DFT results

Formula; Symmetry; Case; expt.; Theory; Remark; Magnetic moment [μB per atom]
orthorhombic LaPS; Pnma; -; -; r²SCAN; -; 0.00
orthorhombic SmYO2Br2; Imma; ε_biax = +1% in the (001) plane, all other strains zero; -; r²SCAN+D3(BJ); -; 0.83
tetragonal ZrVPt6; P4/mmm; -; -; r²SCAN; -; 0.20
monoclinic Sc4Si; C2/c; -; -; r²SCAN; -; 0.00
tetragonal UCr4C4; I4/m; -; -; r²SCAN; -; 0.00
AlB2-type TaB2; P6/mmm; -; -; optB86b-vdW; -; 0.00
tetragonal La2Co4InGe3; P-4m2; -; -; r²SCAN; -; 0.00
MgCrSi2O6; C2/c; -; -; r²SCAN+U; -; 0.00
monoclinic MnNbSe4; C2/m; -; -; r²SCAN+rVV10; -; 0.66
tetragonal CoPt2; I4/mmm; -; -; v2-sregTM; -; 0.86
FeB-type MnB; Pnma; -; saturation moment per atom = 0.96 μB; r²SCAN0; -; 1.68
tetragonal ZrTi3Fe2; P4/mmm; -; -; r²SCAN; -; 0.07
NiNb4Se8; P63/mmc; -; -; r²SCAN; -; 0.13
orthorhombic LiFeF4; Cmmm; -; -; WC; -; 0.00
tetragonal Y2Ni4IrGa3; P-4m2; -; -; r²SCAN; -; 0.02
LaGaBiSb; C2221; -; -; r²SCAN; -; 0.00
Gd3NCl6; P-1; -; -; r²SCAN; -; 0.00
Cu3MgCr4O12; Im-3; -; -; r²SCAN+U; -; 0.00
orthorhombic TiNbAl2; Cmmm; -; -; r²SCAN; -; 0.00
Gd2YMg3RhIr2; Amm2; -; -; r²SCAN; -; 0.00
wurtzite CdTe; P63mc; -; -; r²SCAN; -; 0.00
skutterudite PrRu4P12; -; -; -; HSE; 4f moments left out; 0.00
MnRh4Ge2; R-3m; -; -; r²SCAN; -; 0.00
rhombohedral Ca7Ge2S6; R-3m; -; -; r²SCAN; -; 0.00